Computed values

Q: What does hybrid DFT (HSE06) give for interstitial Si in β-Si3N4 (P63/m)?
A: The trap level E<sub>t</sub> − E<sub>v</sub> (0/-1) is 3.90 eV, the trap depth E<sub>c</sub> − E<sub>t</sub> (0/-1) is 1.87 eV, the trap level E<sub>t</sub> − E<sub>v</sub> (-1/-2) is 4.64 eV, the trap depth E<sub>c</sub> − E<sub>t</sub> (-1/-2) is 1.13 eV, the trap level E<sub>t</sub> − E<sub>v</sub> (-2/-3) is 5.37 eV and the trap depth E<sub>c</sub> − E<sub>t</sub> (-2/-3) is 0.39 eV.

Task: estimate the DD-RSH-CAM result for O on N's site in Zr3N4 (Pnma) (site 4c at 0.01 0.25 0.77) (remark: further charges may be stable).
Answer: trap level E<sub>t</sub> − E<sub>v</sub> (+1/0) 1.97 eV and trap depth E<sub>c</sub> − E<sub>t</sub> (+1/0) 0.00 eV

Task: estimate the r2SCAN with HSE06 band edges result for a Si dopant on a B site in orthorhombic YMoB<sub>4</sub> (Pbam) (4h site at (0.21, 0.81, 0.5)).
Answer: trap level E<sub>t</sub> − E<sub>v</sub> (+1/0) 0.52 eV and trap depth E<sub>c</sub> − E<sub>t</sub> (+1/0) 0.01 eV

Task: estimate the r2SCAN with HSE06 band edges result for the O vacancy in ilmenite-type CuVO<sub>3</sub> (R-3) (remark: further charges may be stable).
Answer: trap level E<sub>t</sub> − E<sub>v</sub> (+2/+1) 0.88 eV and trap depth E<sub>c</sub> − E<sub>t</sub> (+2/+1) 0.57 eV

Task: estimate the hybrid DFT (HSE06) result for an Al interstitial in defect chalcopyrite ZnAl<sub>2</sub>Se<sub>4</sub>.
Answer: trap level E<sub>t</sub> − E<sub>v</sub> (+3/+1) 2.00 eV and trap depth E<sub>c</sub> − E<sub>t</sub> (+3/+1) 1.30 eV

Task: estimate the r2SCAN with HSE06 band edges result for a N dopant on an O site in orthorhombic NaBaP<sub>3</sub>O<sub>9</sub> (P2<sub>1</sub>2<sub>1</sub>2<sub>1</sub>) (4a position with (x, y, z) = (0.08, 0.4, 0.78)).
Answer: trap level E<sub>t</sub> − E<sub>v</sub> (0/-1) 2.51 eV and trap depth E<sub>c</sub> − E<sub>t</sub> (0/-1) 4.95 eV

Task: estimate the hybrid DFT (HSE06) result for I on Te's site in Cd3BeTe4 (P-43m) (remark: further charges may be stable).
Answer: trap level E<sub>t</sub> − E<sub>v</sub> (+1/-1) 2.06 eV and trap depth E<sub>c</sub> − E<sub>t</sub> (+1/-1) 0.04 eV

Q: What does r2SCAN with HSE06 band edges give for an Al dopant on a Si site in orthorhombic Cu<sub>2</sub>MgSiSe<sub>4</sub> (Pmn2<sub>1</sub>)?
A: The trap level E<sub>t</sub> − E<sub>v</sub> (0/-1) is 0.11 eV and the trap depth E<sub>c</sub> − E<sub>t</sub> (0/-1) is 1.99 eV.